{"compound": "Cu2CdSnSe2S2", "space_group": "#5", "system": "mobile electrons", "method": "r²SCAN + spin-orbit coupling", "remark": "The undoped crystal's own electrons and holes change the coefficient by 10 μV/K or more up to 10¹⁸ per cm³ at 600 K and up to 10¹⁹ at 900 K, and the second set's often at heavier doping and lower temperature too. Those values hang on the gap, and on giving electrons and holes the same relaxation time. r2SCAN usually makes a gap too narrow. HSE06 gives these bands a gap of 0.83 eV", "peak τ-scaled power factor σS²/τ at 300 K under the constraint abs(S) ≥ 100 μV K⁻¹ [×10¹⁰ W/(m K² s)]": 0.72, "peak τ-scaled power factor σS²/τ at 600 K under the constraint abs(S) ≥ 100 μV K⁻¹ [×10¹⁰ W/(m K² s)]": 2.3, "peak τ-scaled power factor σS²/τ at 900 K under the constraint abs(S) ≥ 100 μV K⁻¹ [×10¹⁰ W/(m K² s)]": 5.9}
{"compound": "cubic SrF2", "space_group": "#225", "system": "valence-band holes", "method": "HSE06 + spin-orbit coupling", "maximum S²σ/τ at 300 K [×10¹⁰ W/(m K² s)]": 60, "maximum S²σ/τ at 600 K [×10¹⁰ W/(m K² s)]": 70, "maximum S²σ/τ at 900 K [×10¹⁰ W/(m K² s)]": 71}
{"compound": "BaSr3Zr4O12 (barium strontium zirconium oxide)", "space_group": "#6", "system": "valence-band holes", "method": "HSE06 + spin-orbit coupling", "maximum S²σ/τ at 300 K [×10¹⁰ W/(m K² s)]": 25, "maximum S²σ/τ at 600 K [×10¹⁰ W/(m K² s)]": 41, "maximum S²σ/τ at 900 K [×10¹⁰ W/(m K² s)]": 47}
{"compound": "spinel CdIn2S4", "system": "valence-band holes", "method": "r²SCAN + spin-orbit coupling", "maximum S²σ/τ at 300 K [×10¹⁰ W/(m K² s)]": 34, "maximum S²σ/τ at 600 K [×10¹⁰ W/(m K² s)]": 46, "maximum S²σ/τ at 900 K [×10¹⁰ W/(m K² s)]": 55}
{"compound": "NaH2AsO4·H2O", "space_group": "P21/m", "system": "electrons", "method": "HSE06 + spin-orbit coupling", "maximum S²σ/τ at 300 K [×10¹⁰ W/(m K² s)]": 3.0, "maximum S²σ/τ at 600 K [×10¹⁰ W/(m K² s)]": 8.4, "maximum S²σ/τ at 900 K [×10¹⁰ W/(m K² s)]": 15}
{"compound": "LiBaSb (lithium barium antimonide)", "space_group": "#194", "system": "valence-band holes", "method": "r²SCAN + spin-orbit coupling", "remark": "The undoped crystal's own electrons and holes change the coefficient by 10 μV/K or more up to 10¹⁸ per cm³ at 900 K, and the second set's often at heavier doping and lower temperature too. Those values hang on the gap, and on giving electrons and holes the same relaxation time. r2SCAN usually makes a gap too narrow. HSE06 gives these bands a gap of 1.04 eV", "maximum S²σ/τ at 300 K [×10¹⁰ W/(m K² s)]": 4.1, "maximum S²σ/τ at 600 K [×10¹⁰ W/(m K² s)]": 11, "maximum S²σ/τ at 900 K [×10¹⁰ W/(m K² s)]": 18}
{"compound": "Mg2Ta2O7 (magnesium tantalum oxide)", "space_group": "#2", "system": "valence-band holes", "method": "r²SCAN + spin-orbit coupling", "maximum S²σ/τ at 300 K [×10¹⁰ W/(m K² s)]": 13, "maximum S²σ/τ at 600 K [×10¹⁰ W/(m K² s)]": 24, "maximum S²σ/τ at 900 K [×10¹⁰ W/(m K² s)]": 28}
{"compound": "Ta2Ni3S8 (tantalum nickel sulfide)", "space_group": "#55", "system": "mobile electrons", "method": "r²SCAN + spin-orbit coupling", "remark": "The undoped crystal's own electrons and holes change the coefficient by 10 μV/K or more up to 10¹⁸ per cm³ at 600 K and up to 10¹⁹ at 900 K, and the second set's often at heavier doping and lower temperature too. Those values hang on the gap, and on giving electrons and holes the same relaxation time. r2SCAN usually makes a gap too narrow", "maximum S²σ/τ at 300 K [×10¹⁰ W/(m K² s)]": 17, "maximum S²σ/τ at 600 K [×10¹⁰ W/(m K² s)]": 35, "maximum S²σ/τ at 900 K [×10¹⁰ W/(m K² s)]": 46}
{"compound": "TaS4 (tantalum sulfide)", "space_group": "#15", "system": "valence-band holes", "method": "HSE06 + spin-orbit coupling", "maximum S²σ/τ at 300 K [×10¹⁰ W/(m K² s)]": 22, "maximum S²σ/τ at 600 K [×10¹⁰ W/(m K² s)]": 42, "maximum S²σ/τ at 900 K [×10¹⁰ W/(m K² s)]": 53}
{"compound": "alpha-Ga4GeO8", "system": "valence-band holes", "method": "HSE06 + spin-orbit coupling", "remark": "The holes are so heavy that they may hop rather than move in bands, which the calculation assumes", "maximum S²σ/τ at 300 K [×10¹⁰ W/(m K² s)]": 8.3, "maximum S²σ/τ at 600 K [×10¹⁰ W/(m K² s)]": 13, "maximum S²σ/τ at 900 K [×10¹⁰ W/(m K² s)]": 19}
{"compound": "antifluorite K2S", "system": "valence-band holes", "method": "HSE06 + spin-orbit coupling", "remark": "The holes are so heavy that they may hop rather than move in bands, which the calculation assumes", "maximum S²σ/τ at 300 K [×10¹⁰ W/(m K² s)]": 14, "maximum S²σ/τ at 600 K [×10¹⁰ W/(m K² s)]": 19, "maximum S²σ/τ at 900 K [×10¹⁰ W/(m K² s)]": 20}
{"compound": "Na5WO4N", "space_group": "#36", "system": "mobile electrons", "method": "r²SCAN + spin-orbit coupling", "maximum S²σ/τ at 300 K [×10¹⁰ W/(m K² s)]": 8.2, "maximum S²σ/τ at 600 K [×10¹⁰ W/(m K² s)]": 12, "maximum S²σ/τ at 900 K [×10¹⁰ W/(m K² s)]": 12}
{"compound": "AgInZrS4 (silver indium zirconium sulfide)", "space_group": "#74", "system": "mobile electrons", "method": "HSE06 + spin-orbit coupling", "maximum S²σ/τ at 300 K [×10¹⁰ W/(m K² s)]": 6.2, "maximum S²σ/τ at 600 K [×10¹⁰ W/(m K² s)]": 17, "maximum S²σ/τ at 900 K [×10¹⁰ W/(m K² s)]": 28}
{"compound": "tetradymite-type Sb2Te2Se", "system": "mobile electrons", "method": "r²SCAN + spin-orbit coupling", "remark": "The undoped crystal's own electrons and holes change the coefficient by 10 μV/K or more up to 10¹⁸ per cm³ at 300 K, up to 10¹⁹ at 600 K and up to 10¹⁹ at 900 K, and the second set's often at heavier doping and lower temperature too. Those values, of which some even have their sign reversed, hang on the gap, and on giving electrons and holes the same relaxation time. r2SCAN usually makes a gap too narrow. HSE06 gives these bands a gap of 0.03 eV", "maximum S²σ/τ at 600 K [×10¹⁰ W/(m K² s)]": 37, "maximum S²σ/τ at 900 K [×10¹⁰ W/(m K² s)]": 70}
{"compound": "Li3As", "space_group": "P63/mmc", "system": "holes", "method": "r²SCAN + spin-orbit coupling", "remark": "The undoped crystal's own electrons and holes change the coefficient by 10 μV/K or more up to 10¹⁸ per cm³ at 900 K, and the second set's often at heavier doping and lower temperature too. Those values hang on the gap, and on giving electrons and holes the same relaxation time. r2SCAN usually makes a gap too narrow. HSE06 gives these bands a gap of 1.08 eV", "maximum S²σ/τ at 300 K [×10¹⁰ W/(m K² s)]": 7.5, "maximum S²σ/τ at 600 K [×10¹⁰ W/(m K² s)]": 24, "maximum S²σ/τ at 900 K [×10¹⁰ W/(m K² s)]": 46}
{"compound": "ScTaO4 (scandium tantalum oxide)", "space_group": "#30", "system": "mobile electrons", "method": "HSE06 + spin-orbit coupling", "maximum S²σ/τ at 300 K [×10¹⁰ W/(m K² s)]": 7.9, "maximum S²σ/τ at 600 K [×10¹⁰ W/(m K² s)]": 23, "maximum S²σ/τ at 900 K [×10¹⁰ W/(m K² s)]": 35}